Compound, Symmetry, System, Functional, Remark, Result, experiment
ScIr2Ge, I4/mmm, -, r2SCAN, -, E_f -0.71 eV per atom, -
TlLa2FeO6, P21/c, -, r2SCAN+U, -, magnetic moment per atom 0.00 μB per atom, -
TlCrIrO6, P312, -, r2SCAN, -, E_f -1.22 eV per atom, -
TlCuThSe3, Cmcm, Tl_Cu center, r2SCAN+rVV10 with HSE06 band edges, further charges may be stable, "0–0 transition energy for electron capture starting from charge state +2 1.50 eV; reorganisation energy λ for electron capture by a centre of charge +2 0.51 eV; mean phonon energy ħω for electron capture at q = +2 18 meV; HR factor S, lower limit (e⁻ capture, charge state +2) 28.4; classical nonradiative multiphonon (NMP) barrier for electron capture in charge state +2 0.49 eV; Eem (radiative e⁻ capture, initial charge +2) 0.99 eV", -
Bi2Zr5O13, P21/c, -, HSE06, -, calculated direct gap Eg^dir 3.64 eV, -
CoI3, C2/m, "sheet, 1 layer", r2SCAN+rVV10, -, cleavage energy 0.25 J/m^2, -
CaMnAs2O7, P21/c, -, r2SCAN+U, -, Ca-site Vzz 3.33 ×10²¹ V/m²; Ca-site field-gradient asymmetry parameter 0.33; magnitude of CQ(Ca) 3.28 MHz; highest Ca NQR frequency 0.695 MHz; Mn-site Vzz 6.63 ×10²¹ V/m²; Mn-site field-gradient asymmetry parameter 0.11, -
Y4CPS2, P2/m, -, r2SCAN, -, E_f -1.82 eV per atom, -
TiNbMn4, F-43m, -, r2SCAN, doubtful, V/N 13.4 Å3/atom, -
Ti4CN3, Pm-3m, -, r2SCAN, -, optical absorption per unit volume of a small spherical particle in water between 400 and 700 nm 28 μm²/μm³; optical absorption per unit volume of a small spherical particle in water between 700 and 1350 nm 6.0 μm²/μm³, -
NaCl (common salt), -, electrons in the conduction band, r2SCAN+SOC, -, thermoelectric power at 600 K and a carrier density of 1e+18 cm⁻³ -468 μV/K; thermoelectric power at 600 K and a carrier density of 1e+19 cm⁻³ -273 μV/K; thermoelectric power at 600 K and a carrier density of 1e+20 cm⁻³ -106 μV/K, -
MnZr2Se4, C2/m, -, r2SCAN, -, logarithmic derivative of the magnetic moment with respect to volume 0.71; incompressibility K 62.9 GPa, -
Tl4HfS4, P-1, -, r2SCAN+rVV10, -, me* at 11° from c 0.47 m_e; electron m* at 15° relative to [1−10] 0.62 m_e; effective mass of conduction electrons along a direction inclined 29° to the reciprocal lattice vector a* 2.4 m_e, -
Y8PtTe4Se3, R-3m, -, r2SCAN+rVV10, -, average Bader volume per Y atom 16.5 Å³; average Bader volume per Pt atom 37.4 Å³; average Bader volume per Te atom 40.2 Å³; average Bader volume per Se atom 32.8 Å³, -
Ce6TiSi2S14, P3, -, r2SCAN shifted to the HSE06 gap, -, refractive index in the long-wavelength limit 2.70; high-frequency dielectric constant 7.31; index of refraction at 589 nm 2.57; birefringence in the long-wavelength limit 0.073; birefringence at 589 nm 0.110; direct absorption onset at α = 1 μm⁻¹ 1.24 eV, -
Sm2Zn(SO4)2(TeO3)2, P-1, -, r2SCAN, -, phonon free energy at 50 K 78 meV atom⁻¹; phonon free energy at 100 K 76 meV atom⁻¹; phonon free energy at 200 K 65 meV atom⁻¹; phonon free energy at 298 K 47 meV atom⁻¹; phonon free energy at 600 K -42 meV atom⁻¹; phonon free energy at 1000 K -212 meV atom⁻¹, -
La2ScPt4Sn3, P-4m2, -, r2SCAN, -, La-site Vzz 5.46 ×10²¹ V/m²; La-site field-gradient asymmetry parameter 0.02; magnitude of CQ(La) 27.2 MHz; highest La NQR frequency 5.82 MHz; Sc-site Vzz 3.76 ×10²¹ V/m²; Sc-site field-gradient asymmetry parameter 0.00, -
ScZr2Cu, I4/mmm, -, r2SCAN, -, magnetic moment per atom 0.06 μB per atom, -
MgTi2Au, Pmmm, -, r2SCAN, -, density 7.64 g/cm^3; signed distance to the hull of all other phases (positive above) 77 meV atom⁻¹; cohesive energy (E_coh) 3.95 eV per atom; density of states at the Fermi level 0.69 per eV per atom, -
ordered Ga0.2Al0.8P, Imm2, "V_P center, site multiplicity 2, Wyckoff letter b, coordinates 0, 0.5, 0.75", HSE06, further charges may be stable, transition level (+3/+1) above Ev 0.40 eV; transition level (+3/+1) below Ec 1.87 eV; transition level (+1/-1) above Ev 1.60 eV; transition level (+1/-1) below Ec 0.67 eV, -
ZrRhCuIn, F-43m, -, MGGAC, -, calculated band gap 0.00 eV, -
Pnnm FeP2(101) on Cmc21 Cs2Se3(010), -, -, r2SCAN+rVV10 with HSE06 band edges, -, valence band step from Cs2Se3 to FeP2 0.65 eV; conduction band step from Cs2Se3 to FeP2 0.63 eV, -
RbNaHfS3, C2/c, -, HSE06, -, calculated direct gap Eg^dir 3.23 eV; calculated energy gap including spin-orbit interaction 3.11 eV; calculated minimum vertical band gap in the presence of SOC 3.23 eV, -
CoPt(001)/AlGaAs2(001) [zincblende (100)] stack, -, -, r2SCAN+rVV10, -, d_min (film–substrate) 2.32 Å; interfacial dipole shift 0.0320 eV, -
TiV12Al3, Pmmm, -, r2SCAN, -, logarithmic derivative of the magnetic moment with respect to volume 9.40, -
K3Bi2(AsO4)3, C2/c, (100) slab, r2SCAN, -, γ_surf 0.55 J/m^2, -
CrV2O7, Pa-3, -, HSE06, -, calculated band gap 1.94 eV, -
LuInF6, Fm-3m, -, r2SCAN shifted to the HSE06 gap, -, direct absorption onset at α = 10 μm⁻¹ 9.09 eV; coefficient of direct absorption for 589 nm light 0.00 per μm; theoretical maximum power conversion efficiency of a 0.5 μm thick solar cell from direct absorption 0.0 %, -
CdZr4(PO4)6, R-3, at 300 K, r2SCAN, -, κL along a 1.5 W/m·K; lattice thermal conductivity κl in the b direction 1.5 W/m·K; c-axis phonon thermal conductivity kph 1.1 W/m·K, -
Hf2NbC3, P-3m1, -0.8% [0001] uniaxial strain, MACE-MPA-0 (machine-learned potential), -, lowest zone-center optical phonon frequency (negative if imaginary) 118.3 1/cm, -
RhAu2Zn4, I4/mmm, -, sX-LDA, -, calculated band gap 0.00 eV, -
monoclinic thallium thiogallate, C2/c, -, r2SCAN+rVV10, -, calculated minimum vertical band gap in the presence of SOC 1.73 eV, "smallest direct gap 2.62 eV (monoclinic, single crystal, low temperature, exciton peak plus estimated exciton binding energy, exciton absorption)"